Compound & Symmetry & Functional & Result \\
\hline
La4ZrN5 & I4 & DFT-r2SCAN & La 5d contribution to N(EF) in states per eV per La atom 0.38; La 4f contribution to N(EF) in states per eV per La atom 0.039; Zr 4d contribution to N(EF) in states per eV per Zr atom 0.12; N 2p contribution to N(EF) in states per eV per N atom 0.046 \\
La3YSb3 & C2, No. 5 & r2SCAN+rVV10 & La 5d contribution to N(EF) in states per eV per La atom 1.56; La 4f contribution to N(EF) in states per eV per La atom 0.16; Y 4d contribution to N(EF) in states per eV per Y atom 1.46; Sb 5s contribution to N(EF) in states per eV per Sb atom 0.010; Sb 5p contribution to N(EF) in states per eV per Sb atom 0.17 \\
BiGe4Te5 & Immm, No. 71 & r2SCAN+rVV10 & Bi 6s contribution to N(EF) in states per eV per Bi atom 0.005; Bi 6p contribution to N(EF) in states per eV per Bi atom 1.21; Ge 4s contribution to N(EF) in states per eV per Ge atom 0.013; Ge 4p contribution to N(EF) in states per eV per Ge atom 0.43; Te 5s contribution to N(EF) in states per eV per Te atom 0.040; Te 5p contribution to N(EF) in states per eV per Te atom 0.075 \\
LiSc2Te3 & Immm & r2SCAN+rVV10 & Sc 3d contribution to N(EF) in states per eV per Sc atom 1.15; Te 5s contribution to N(EF) in states per eV per Te atom 0.002; Te 5p contribution to N(EF) in states per eV per Te atom 0.064 \\
Mg3Cu8Ga & R3m, No. 160 & DFT-r2SCAN & Cu 3d contribution to N(EF) in states per eV per Cu atom 0.12; Ga 4s contribution to N(EF) in states per eV per Ga atom 0.077; Ga 4p contribution to N(EF) in states per eV per Ga atom 0.94 \\
Ni6GaTe2 & I4mm, No. 107 & DFT-r2SCAN & Ni 3d contribution to N(EF) in states per eV per Ni atom 0.58; Ga 4s contribution to N(EF) in states per eV per Ga atom 0.030; Ga 4p contribution to N(EF) in states per eV per Ga atom 0.095; Te 5s contribution to N(EF) in states per eV per Te atom 0.019; Te 5p contribution to N(EF) in states per eV per Te atom 0.41 \\
Cu4Au4Sn & I4/m, No. 87 & DFT-r2SCAN & Cu 3d contribution to N(EF) in states per eV per Cu atom 0.12; Au 5d contribution to N(EF) in states per eV per Au atom 0.10; Sn 5s contribution to N(EF) in states per eV per Sn atom 0.083; Sn 5p contribution to N(EF) in states per eV per Sn atom 0.56 \\
Ba4Zn2Si21 & Ama2, No. 40 & DFT-r2SCAN & Ba 5d contribution to N(EF) in states per eV per Ba atom 0.71; Zn 3d contribution to N(EF) in states per eV per Zn atom 0.010; Si 3p contribution to N(EF) in states per eV per Si atom 0.34 \\
Hf3Rh2Au3 & P-62m, No. 189 & DFT-r2SCAN & Hf 5d contribution to N(EF) in states per eV per Hf atom 0.81; Rh 4d contribution to N(EF) in states per eV per Rh atom 0.24; Au 5d contribution to N(EF) in states per eV per Au atom 0.13 \\
Mn2Am2O7 & Fd-3m, No. 227 & r2SCAN+U & Mn 3d contribution to N(EF) in states per eV per Mn atom 0.37; Am 6d contribution to N(EF) in states per eV per Am atom 0.067; Am 5f contribution to N(EF) in states per eV per Am atom 1.35; O 2p contribution to N(EF) in states per eV per O atom 0.15 \\
ordered Hf0.25Zr0.75Ru & Pmmm, No. 47 & DFT-r2SCAN & Hf 5d contribution to N(EF) in states per eV per Hf atom 0.17; Zr 4d contribution to N(EF) in states per eV per Zr atom 0.23; Ru 4d contribution to N(EF) in states per eV per Ru atom 0.14 \\
BaV2SbO8 & P-3 & r2SCAN+U & Ba 5d contribution to N(EF) in states per eV per Ba atom 0.012; V 3d contribution to N(EF) in states per eV per V atom 0.55; Sb 5s contribution to N(EF) in states per eV per Sb atom 0.50; Sb 5p contribution to N(EF) in states per eV per Sb atom 0.006; O 2p contribution to N(EF) in states per eV per O atom 0.066 \\
Y2PtZn3 & Pmm2, No. 25 & DFT-r2SCAN & Y 4d contribution to N(EF) in states per eV per Y atom 0.90; Pt 5d contribution to N(EF) in states per eV per Pt atom 0.15; Zn 3d contribution to N(EF) in states per eV per Zn atom 0.009 \\
ZrRuAs & Pnma, No. 62 & DFT-r2SCAN & Zr 4d contribution to N(EF) in states per eV per Zr atom 0.72; Ru 4d contribution to N(EF) in states per eV per Ru atom 0.88; As 4s contribution to N(EF) in states per eV per As atom 0.013; As 4p contribution to N(EF) in states per eV per As atom 0.16 \\
TaRhB & Cmcm & DFT-r2SCAN & Ta 5d contribution to N(EF) in states per eV per Ta atom 0.52; Rh 4d contribution to N(EF) in states per eV per Rh atom 1.09; B 2p contribution to N(EF) in states per eV per B atom 0.12 \\
Ag5CuBr8 & I-4, No. 82 & r2SCAN+U+rVV10 & Ag 4d contribution to N(EF) in states per eV per Ag atom 0.63; Cu 3d contribution to N(EF) in states per eV per Cu atom 1.35; Br 4p contribution to N(EF) in states per eV per Br atom 0.84 \\
RhAu2Zn & P4/mmm, No. 123 & DFT-r2SCAN & Rh 4d contribution to N(EF) in states per eV per Rh atom 1.19; Au 5d contribution to N(EF) in states per eV per Au atom 0.16; Zn 3d contribution to N(EF) in states per eV per Zn atom 0.008 \\
Ti3TaFe & C2/m, No. 12 & DFT-r2SCAN & Ti 3d contribution to N(EF) in states per eV per Ti atom 1.12; Ta 5d contribution to N(EF) in states per eV per Ta atom 0.87; Fe 3d contribution to N(EF) in states per eV per Fe atom 0.50 \\
BaNdMn2O5 & P4/mmm, No. 123 & r2SCAN+U & Ba 5d contribution to N(EF) in states per eV per Ba atom 0.002; Nd 5d contribution to N(EF) in states per eV per Nd atom 0.007; Mn 3d contribution to N(EF) in states per eV per Mn atom 0.19; O 2p contribution to N(EF) in states per eV per O atom 0.057 \\
BaCa2LaRu & P4/mmm, No. 123 & DFT-r2SCAN & Ba 5d contribution to N(EF) in states per eV per Ba atom 0.79; Ca 3d contribution to N(EF) in states per eV per Ca atom 0.27; La 5d contribution to N(EF) in states per eV per La atom 0.77; La 4f contribution to N(EF) in states per eV per La atom 0.084; Ru 4d contribution to N(EF) in states per eV per Ru atom 0.40 \\
ZrTi2C2 & R-3m, No. 166 & DFT-r2SCAN & Zr 4d contribution to N(EF) in states per eV per Zr atom 0.32; Ti 3d contribution to N(EF) in states per eV per Ti atom 1.02; C 2p contribution to N(EF) in states per eV per C atom 0.083 \\
La6RuPt2 & P2_1/c, No. 14 & DFT-r2SCAN & La 5d contribution to N(EF) in states per eV per La atom 1.07; La 4f contribution to N(EF) in states per eV per La atom 0.099; Ru 4d contribution to N(EF) in states per eV per Ru atom 0.28; Pt 5d contribution to N(EF) in states per eV per Pt atom 0.12 \\
PdAu3Zn8 & P1, No. 1 & DFT-r2SCAN & Pd 4d contribution to N(EF) in states per eV per Pd atom 0.15; Au 5d contribution to N(EF) in states per eV per Au atom 0.059; Zn 3d contribution to N(EF) in states per eV per Zn atom 0.005 \\
ScNbRu2 & P4/mmm, No. 123 & DFT-r2SCAN & Sc 3d contribution to N(EF) in states per eV per Sc atom 0.16; Nb 4d contribution to N(EF) in states per eV per Nb atom 0.29; Ru 4d contribution to N(EF) in states per eV per Ru atom 0.18 \\
Ca2TiIr4Si3 & P-4m2, No. 115 & DFT-r2SCAN & Ca 3d contribution to N(EF) in states per eV per Ca atom 0.31; Ti 3d contribution to N(EF) in states per eV per Ti atom 0.84; Ir 5d contribution to N(EF) in states per eV per Ir atom 0.28; Si 3p contribution to N(EF) in states per eV per Si atom 0.28 \\
La2YNi2 & Cmmm, No. 65 & DFT-r2SCAN & La 5d contribution to N(EF) in states per eV per La atom 0.67; La 4f contribution to N(EF) in states per eV per La atom 0.073; Y 4d contribution to N(EF) in states per eV per Y atom 0.71; Ni 3d contribution to N(EF) in states per eV per Ni atom 0.23 \\
Ba2Pt9Al16 & Immm & DFT-r2SCAN & Ba 5d contribution to N(EF) in states per eV per Ba atom 0.54; Pt 5d contribution to N(EF) in states per eV per Pt atom 0.20; Al 3p contribution to N(EF) in states per eV per Al atom 0.32 \\
Pd15Sn4Sb & P4/mmm, No. 123 & DFT-r2SCAN & Pd 4d contribution to N(EF) in states per eV per Pd atom 0.13; Sn 5s contribution to N(EF) in states per eV per Sn atom 0.010; Sn 5p contribution to N(EF) in states per eV per Sn atom 0.15; Sb 5s contribution to N(EF) in states per eV per Sb atom 0.028; Sb 5p contribution to N(EF) in states per eV per Sb atom 0.44 \\
Mn3Ni12Zn & P4/mmm, No. 123 & DFT-r2SCAN & Mn 3d contribution to N(EF) in states per eV per Mn atom 0.19; Ni 3d contribution to N(EF) in states per eV per Ni atom 0.47; Zn 3d contribution to N(EF) in states per eV per Zn atom 0.022 \\
Hf4MnSb2 & I4/mcm, No. 140 & DFT-r2SCAN & Hf 5d contribution to N(EF) in states per eV per Hf atom 0.71; Mn 3d contribution to N(EF) in states per eV per Mn atom 0.53; Sb 5s contribution to N(EF) in states per eV per Sb atom 0.007; Sb 5p contribution to N(EF) in states per eV per Sb atom 0.075 \\
La6Cu2C & P2_1/c, No. 14 & DFT-r2SCAN & La 5d contribution to N(EF) in states per eV per La atom 0.93; La 4f contribution to N(EF) in states per eV per La atom 0.085; Cu 3d contribution to N(EF) in states per eV per Cu atom 0.076; C 2p contribution to N(EF) in states per eV per C atom 0.21 \\
filled skutterudite CeOs4As12 & - & DFT-r2SCAN & Ce 5d contribution to N(EF) in states per eV per Ce atom 0.015; Ce 4f contribution to N(EF) in states per eV per Ce atom 1.35; Os 5d contribution to N(EF) in states per eV per Os atom 0.085; As 4s contribution to N(EF) in states per eV per As atom 0.004; As 4p contribution to N(EF) in states per eV per As atom 0.060 \\